Computed values

Heusler LuPd2In; r2SCAN; net magnetic moment: 0.00 μB/atom
PbBi2S4 (R-3m, rhombohedral); r2SCAN; net magnetic moment: 0.00 μB/atom
Sc2TiPt3 (Immm, orthorhombic); PBEsol; net magnetic moment: 0.00 μB/atom
Li2Mn3O6 (C2/m, monoclinic); r2SCAN+U; net magnetic moment: 0.00 μB/atom
Ba2BiTaO6 (I4/m, tetragonal); r2SCAN; net magnetic moment: 0.00 μB/atom
TiPtBe (Pnma, orthorhombic); r2SCAN; net magnetic moment: 0.00 μB/atom
LiMnAs (P4/nmm, tetragonal); r2SCAN+rVV10; net magnetic moment: 0.00 μB/atom
Sc2BeB2C (P-6m2, hexagonal); r2SCAN; net magnetic moment: 0.00 μB/atom
LaCu2B2C (I4/mmm, tetragonal); r2SCAN; net magnetic moment: 0.00 μB/atom
AuScF8 (C2/m, monoclinic); r2SCAN+rVV10; net magnetic moment: 0.00 μB/atom
NaAg2TaS4 (P-42m); r2SCAN; net magnetic moment: 0.00 μB/atom
CsGeH3 (Cm, monoclinic); r2SCAN; net magnetic moment: 0.00 μB/atom
Ba2PbTiO6 (Fm-3m, cubic); HSE06; net magnetic moment: 0.00 μB/atom
Li4BeN2 (P6_3/mmc, hexagonal); r2SCAN; net magnetic moment: 0.00 μB/atom
LiAuSb (F-43m); r2SCAN; net magnetic moment: 0.00 μB/atom
diantimony trisulfide (Sb2S3) (C2/m, monoclinic); r2SCAN+rVV10; net magnetic moment: 0.00 μB/atom